{"compound": "KTa8C4Se8", "space_group": "P-3m1", "method": "DFT (r2SCAN)", "total magnetic moment per atom [μB per atom]": 0.0}
{"compound": "CaYPt4In2", "space_group": "P-6m2", "method": "DFT (r2SCAN)", "Y 4d orbital occupancy per atom": 2.0, "barycentre of the filled part of the Y 4d band referenced to the Fermi energy [eV]": -2.96, "Pt 5d orbital occupancy per atom": 9.1, "barycentre of the filled part of the Pt 5d band referenced to the Fermi energy [eV]": -3.07, "In 5s orbital occupancy per atom": 1.3, "barycentre of the filled part of the In 5s band referenced to the Fermi energy [eV]": -6.08}
{"compound": "AlSi8As", "space_group": "R3m", "method": "hybrid DFT (HSE06)", "HSE06 Fermi surface complexity factor for electrons": 7.7, "me* (HSE06, lightest direction) [mₑ]": 0.27, "largest principal electron effective mass (HSE06) [mₑ]": 0.42, "minimum vertical separation between the two lowest conduction bands near the CBM (HSE06) [eV]": 0.13, "assured Nv*K* for electrons (HSE06)": 7.7, "assured conduction-band density of states effective mass at the HSE06 level [mₑ]": 1.20}
{"compound": "CmAlH6", "space_group": "R-3m", "method": "DFT (r2SCAN)", "electron effective mass mn* (density of states) [mₑ]": 0.56, "Nc at room temperature [cm⁻³]": 1e+19, "energy offset of the next same-spin conduction band [eV]": 0.47, "hole effective mass [mₑ]": 0.91, "hole density-of-states effective mass [mₑ]": 4.6, "effective DOS Nv (T = 300 K) [cm⁻³]": 2.4e+20}
{"compound": "WCu4", "space_group": "I4/mmm", "method": "DFT-PBEsol", "calculated band-gap energy [eV]": 0.0}
{"compound": "ZnAl2Te4", "space_group": "I-42m", "method": "hybrid DFT (HSE06)", "total magnetic moment per atom [μB per atom]": 0.0}
{"compound": "Ni2NbAl", "space_group": "P6_3/mmc", "method": "DFT (r2SCAN)", "Ni-site Vzz [×10²¹ V/m²]": 0.68, "asymmetry parameter of the electric field gradient at Ni": 0.00, "magnitude of e²qQ/h at the Ni site [MHz]": 2.65, "maximum nickel nuclear quadrupole resonance (NQR) frequency [MHz]": 1.33, "Nb-site Vzz [×10²¹ V/m²]": -10.3, "asymmetry parameter of the electric field gradient at Nb": 0.00}
{"compound": "CoIrAl2", "space_group": "P4/mmm", "method": "DFT (r2SCAN)", "electronic DOS at the Fermi energy [per eV per atom]": 0.19}